{"compound": "Li9P2N", "space_group": "R-3m, No. 166", "method": "MACE-MPA-0+D3(BJ) (machine-learned potential)", "cell volume V (hexagonal axes, Z = 3) [Å³]": 567.9}
{"compound": "ErSc", "space_group": "P-6m2, No. 187", "method": "DFT (PBEsol)", "cell volume V [Å³]": 52.72, "number of atoms in the cell": 2}
{"compound": "Ca7Zr8Ge(BO3)16", "space_group": "R3, No. 146", "method": "r2SCAN meta-GGA", "cell volume V (hexagonal axes, Z = 3) [Å³]": 2726}
{"compound": "BaSi2Se5", "space_group": "I-42d, No. 122", "method": "r2SCAN meta-GGA", "cell volume V [Å³]": 1873, "number of formula units Z": 8, "volume per atom [Å³]": 29.26}
{"compound": "Hf2C", "space_group": "Fd-3m, No. 227", "method": "r2SCAN meta-GGA", "cell volume V (Z = 16) [Å³]": 786.3}
{"compound": "SrBi(CO3)2", "space_group": "C2/c, No. 15", "method": "r2SCAN meta-GGA", "cell volume V [Å³]": 538.8, "number of formula units Z": 4, "volume per atom [Å³]": 13.47}
{"compound": "ScYIr4", "space_group": "F-43m, No. 216", "method": "N12-SX", "cell volume V (Z = 4) [Å³]": 417.2}
{"compound": "BaAl2", "space_group": "I41/amd, No. 141", "method": "DFT (PBE)", "cell volume V (12 atoms) [Å³]": 367.8, "volume per atom [Å³]": 30.65}
{"compound": "K4PbI6", "space_group": "R-3c, No. 167", "method": "r2SCAN+rVV10", "cell volume V (hexagonal axes) [Å³]": 2793, "number of atoms in the cell": 66}
{"compound": "WCo4Pt", "space_group": "F-43m, No. 216", "method": "PET-OMat-S (machine-learned potential)", "cell volume V (24 atoms) [Å³]": 290.3}
{"compound": "Nb3Te2", "space_group": "Fmmm, No. 69", "method": "r2SCAN+D3(BJ)", "cell volume V [Å³]": 443.9, "number of atoms in the cell": 20}
{"compound": "CsLaTe2", "space_group": "P63/mmc, No. 194", "method": "r2SCAN+rVV10", "cell volume V [Å³]": 342.0, "number of atoms in the cell": 8, "volume per atom [Å³]": 42.75}
{"compound": "NaFeF4", "space_group": "P-1", "method": "DFT (PBE)", "cell volume V (Z = 3) [Å³]": 250.2, "volume per atom [Å³]": 13.90}
{"compound": "Janus SnSSe", "space_group": "P3m1, No. 156", "method": "PBE+D3(BJ)", "cell volume V (3 atoms) [Å³]": 72.16, "volume per atom [Å³]": 24.05}
{"compound": "CsRuSe2", "space_group": "C2/c, No. 15", "method": "r2SCAN meta-GGA", "cell volume V (Z = 4) [Å³]": 519.8}
{"compound": "HgBeS2", "space_group": "P4/mmm, No. 123", "method": "PET-OMAD-S (machine-learned potential)", "cell volume V (Z = 1) [Å³]": 67.58}